Simulation summary

- Rb2Pd3Sb (R-3m): r2SCAN meta-GGA M$_{tot}$ per f.u. 0.00 Bohr magnetons
- Zn2OSe (I-42d): r2SCANh total magnetic moment 0.00 μB per formula unit
- CuGeAsTe (P-3m1): r2SCAN+rVV10 total magnetic moment per formula unit 0.00 μB
- vanadyl arsenate (VAsO$_5$) (#14): r2SCAN meta-GGA M$_{tot}$ per f.u. 0.00 Bohr magnetons
- Ag$_{40}$Sb$_7$BS$_{32}$ (#8): r2SCANh total spin moment 0.00 μB per formula unit
- ZnTeO$_4$ (#60): r2SCAN+rVV10 net moment 0.00 μB/formula unit
- cesium cerium actinium sulfide (Cs$_2$CeAcS$_4$) (#10): r2SCAN+rVV10 magnetic moment 1.00 μB per formula unit
- NaCdInBr4 (Pnma): r2SCAN meta-GGA magnetic moment 0.00 μB/formula unit
- lithium gallium titanium oxide (LiGaTiO$_4$) (#74): r2SCANh total magnetic moment per formula unit 0.00 μB
- intermetallic FePd$_5$Cu$_6$ (#71): r2SCAN meta-GGA M$_{tot}$ per f.u. 4.10 Bohr magnetons
- intermetallic Fe$_3$PtPd$_2$ (#65): optB88-vdW total magnetic moment per formula unit 9.74 μB
- intermetallic RuCo$_3$Ni$_2$ (#156): rMS-RPBEl (remark: another spin order may be lower) net moment 6.57 μB/formula unit
- Ta2RuAu (I4/mmm): r2SCAN meta-GGA magnetic moment 0.00 μB per formula unit
- PbMo$_6$Se$_6$S$_2$ (#1): r2SCAN meta-GGA total spin moment per formula unit 0.00 μB
- intermetallic La$_3$Pd$_6$Al$_2$ (#229): r2SCAN meta-GGA net magnetic moment 1.30 μB/formula unit
- magnesium iron chromium oxide (MgFeCrO$_4$) (#74): r2SCAN meta-GGA magnetic moment per formula unit 2.00 μB
- intermetallic ZrTi$_2$Fe$_9$ (#166): r2SCAN meta-GGA magnetic moment 17.57 μB per formula unit
- BaTi$_2$P$_2$O (#123): r2SCAN meta-GGA magnetic moment 0.00 μB/formula unit
- platinum manganese telluride (PtMnTe$_4$) (#10): r2SCAN meta-GGA (remark: not the ground state) total magnetic moment 3.38 μB/formula unit
- Sr$_2$TeCl$_2$ (#164): r2SCAN+rVV10 net moment per formula unit 0.00 μB
- Ca3AsP (R-3): r2SCAN+rVV10 total magnetic moment 0.00 μB per formula unit
- sodium nickel selenide (Na$_3$Ni$_4$Se$_8$) (#166): r2SCAN+rVV10 magnetic moment 2.99 μB per formula unit
- cesium calcium niobium oxide (CsCa$_3$Nb$_4$O$_{13}$) (#26): r2SCAN meta-GGA magnetic moment 0.00 μB per formula unit
- KZn4P3 (potassium zinc phosphide) (R-3m, #166): GGA-PBE total magnetic moment per formula unit 0.00 μB
- SrLaY$_3$Ge$_3$O$_{13}$ (#173): r2SCAN meta-GGA magnetic moment per formula unit 0.00 μB
- cesium rubidium gold oxide (Cs$_8$RbAuO) (#63): r2SCAN meta-GGA (remark: the magnetic order is undecided) magnetic moment per formula unit 0.40 μB
- tantalum niobium carbide (TaNb$_3$C$_4$) (#166): r2SCAN meta-GGA magnetic moment per formula unit 0.00 μB
- BaRuO4 (P21/c): r2SCAN meta-GGA total magnetic moment 0.00 μB/formula unit
- intermetallic KPtGa (#129): r2SCAN+rVV10 total magnetic moment 0.00 μB/formula unit
- CdGaAsS (Pmm2): HSE06 hybrid DFT total magnetic moment 0.00 μB per formula unit
- intermetallic Ti$_2$Co$_3$RhSn$_2$ (#224): r2SCAN meta-GGA magnetic moment 4.0 μB/formula unit
- La3Mn2N5 (Immm): PBEsol+SOC (remark: not the ground state) magnetic moment per formula unit 3.87 μB